Calculated properties

Task: estimate the r2SCAN result for In₅La₆Sb (space group No. 71).
Answer: field gradient Vzz (Sb) -7.87 ×10²¹ V/m², field gradient's asymmetry (Sb) 0.12, quadrupole coupling size (Sb) 103 MHz and highest NQR line (Sb) 30.9 MHz

Q: What does r2SCAN give for Au₃Sc₂Ca (space group No. 123)?
A: The states at the Fermi level is 0.60 per eV per atom.

Q: What does optB86b-vdW give for Hf₂CSb (space group No. 194)?
A: The net moment is 0.0 μB per atom.

Task: estimate the HSE06 result for FeNi4 (space group I4/m) (remark: doubtful: it includes the strain energy of another functional's geometry).
Answer: energy of formation -0.1 eV per atom

Task: estimate the r2SCAN result for Ga₄Au₃PtSr₂ (space group No. 115).
Answer: interband ε2 (0.5 eV) 62, interband ε2 (0.75 eV) 61, interband ε2 (1 eV) 46, interband ε2 (1.25 eV) 29, interband ε2 (1.5 eV) 22 and interband ε2 (2 eV) 16

Q: What does r2SCAN give for In₄GeS₄ (space group No. 205)?
A: The shear modulus is 19.4 GPa, the Young's modulus is 48.7 GPa, the Poisson ratio is 0.25, the density is 4.71 g/cm³, the hydrostatic bulk modulus is 32.8 GPa and the universal anisotropy index is 0.46.

Task: estimate the r2SCAN result for Cu₄Ho₃Ge₄ (space group No. 71).
Answer: wavelength (dip in reflectance) 530 nm and reflectance (dip in reflectance) 43 %

Q: What does r2SCAN give for ZnInGaS4 (space group I-4) (at 600 K)?
A: The frequency below which heat is carried in 100 nm grains (50%) is 50 cm-1 and the frequency below which heat is carried in 100 nm grains (90%) is 81 cm-1.

Task: estimate the r2SCAN result for AlTaMn₂ (space group No. 123).
Answer: energy of formation -0.2 eV per atom

Q: What does r2SCAN give for HgAg₃Br₂F₆ (space group No. 12)?
A: The energy above hull is 69 meV/atom, the cohesive energy is 2.50 eV/atom, the density is 5.72 g/cm³ and the formation energy with spin-orbit coupling is -1.082 eV/atom.

Q: What does r2SCAN give for Ta2WRh (space group P4/mmm)?
A: The bulk modulus is 255 GPa.

Q: What does r2SCAN give for BiO₄I (space group No. 29)?
A: The powder d is 9.27 pm/V, the largest d with pump and harmonic polarised alike is 15.9 pm/V and the Miller ratio is 0.113 pm/V.

Q: What does r2SCAN give for Ir₂Ca₂O₇ (space group No. 227)?
A: The site moments (Ir) is 0.19 μB.

Q: What does r2SCAN+rVV10 give for La₆Sb₃AsP₂ (space group No. 12) (remark: metallic, and in good metals electrons carry most of the heat)?
A: The bulk over shear modulus is 1.69, the longitudinal sound speed is 4.46 km/s, the transverse sound speed is 2.57 km/s, the mean sound speed is 2.85 km/s, the Debye temperature is 269 K and the minimum lattice thermal conductivity is 0.54 W/(m K).

Task: estimate the r2SCAN result for the (001) face of BiNbTi₂ (space group No. 123) (top layer Bi, then Ti).
Answer: work function 4.3 eV

Task: estimate the r2SCAN+rVV10 with HSE06 band edges result for a film of indium antimonide (110) [F-43m] on germanium monosulfide (001) [Pnma].
Answer: valence offset (film less substrate) 0.602 eV and conduction offset (film less substrate) -0.997 eV

Q: What does r2SCAN+rVV10 give for 1L-CH/1L-tungsten disulfide?
A: The binding energy is 15.6 meV/Å², the spacing is 2.71 Å and the interface dipole is -0.0770 eV.

Task: estimate the r2SCAN with HSE06 band edges result for a native Rh interstitial in RhSbS₃ (space group No. 62) (remark: further charges may be stable).
Answer: zero phonon line (hole capture at charge +1) 0.65 eV, relaxation energy (hole capture at charge +1) 0.16 eV, emission peak if radiative (hole capture at charge +1) 0.49 eV and emission width at 300 K (hole capture at charge +1) 0.22 eV

Task: estimate the r2SCAN result for InCaF₆ (space group No. 225).
Answer: energy of formation -2.8 eV per atom

Task: estimate the r2SCAN result for Sc3Fe4Ge2Si2 (space group Immm).
Answer: largest spin moment within a sphere 2.43 μB and best other order less best altermagnet -127 meV per magnetic atom

Task: estimate the r2SCAN+rVV10 result for YSr₂TlBr₈ (space group No. 10).
Answer: mean Bader charge (Tl) 0.70 e, mean Bader charge (Sr) 1.60 e, mean Bader charge (Y) 2.11 e and mean Bader charge (Br) -0.75 e

Task: estimate the r2SCAN result for Ni₄MgSc₃ (space group No. 166).
Answer: shear modulus 47 GPa and Young's modulus 124 GPa

Q: What does r2SCAN+rVV10 give for CdSnF6 (space group Pn-3)?
A: The density is 4.54 g/cm³, the energy above competing phases is 18 meV/atom and the cohesive energy is 3.92 eV/atom.

Task: estimate the r2SCAN result for Cd₄EuBa (space group No. 191).
Answer: plasma frequency 2.40 eV, rms Fermi velocity 3.24 ×10⁵ m/s, resistivity times mean free path 31.3 ×10⁻¹⁶ Ω m², lowest plasma frequency 2.18 eV, highest plasma frequency 2.51 eV and resistivity times mean free path along best axis 29.9 ×10⁻¹⁶ Ω m²

Task: estimate the r2SCAN+rVV10 result for SrLa2SnO (space group P4/mmm).
Answer: unscreened plasma energy of free electrons 4.05 eV, least unscreened plasma energy over polarisations 3.98 eV, sunlight absorbed by an opaque piece 50 %, daylight through a 10 nm film 34 % and width of hyperbolic range 0.00 eV

Q: What does r2SCAN+rVV10 with HSE06 band edges give for a S-site vacancy in Bi₂La₄S₉ (space group No. 62) (site 4c at 0.5 0.25 0.61) (remark: further charges may be stable)?
A: The transition level above valence band (+2/0) is 1.13 eV and the transition level below conduction band (+2/0) is 0.58 eV.

Q: What does HSE06 give for TlAgCdTe3 (space group Cm)?
A: The calculated band gap is 0.3 eV.

Task: estimate the r2SCAN+rVV10 result for rhodium (100) [Fm-3m] deposited on AlInAs₂ (100) [P-4m2] [zincblende (110)], fit 2 (remark: this method failed a lab check: work of separation).
Answer: work of separation 3.61 J/m²

Task: estimate the r2SCAN+SOC result for conduction-band electrons in stannite HgCu₂SiTe₄ (space group No. 121) (remark: The undoped crystal's own electrons and holes change the coefficient by 10 μV/K or more up to 10¹⁸ per cm³ at 300 K, up to 10¹⁹ at 600 K and up to 10¹⁹ at 900 K, and the second set's often at heavier doping and lower temperature too. Those values hang on the gap, and on giving electrons and holes the same relaxation time. r2SCAN usually makes a gap too narrow. HSE06 gives these bands a gap of 0.65 eV).
Answer: Seebeck coefficient at 900 K (doping 1e+18 per cm³) -96 μV/K, Seebeck coefficient at 900 K (doping 1e+19 per cm³) -139 μV/K and Seebeck coefficient at 900 K (doping 1e+20 per cm³) -133 μV/K

Task: estimate the LAK result for MoLaN₃ (space group No. 11) (-2% biaxial strain in the (001) plane).
Answer: calculated smallest direct gap 1.750 eV

Q: What does r2SCAN+rVV10 give for C₆H₈Cu₂I₂N₂ (space group No. 2)?
A: The mean Bader basin volume (N) is 12.7 Å³, the mean Bader basin volume (H) is 5.9 Å³, the mean Bader basin volume (Cu) is 14.5 Å³, the mean Bader basin volume (C) is 9.8 Å³ and the mean Bader basin volume (I) is 42.9 Å³.

Q: What does G₀W₀@r2SCAN give for MgS (space group F-43m)?
A: The calculated band gap by G0W0 is 5.61 eV.